According to r2SCAN+U, NiO<sub>4</sub>Re (space group I4<sub>1</sub>md, no. 109) has a formation energy from the elements of -1.57 eV atom⁻¹.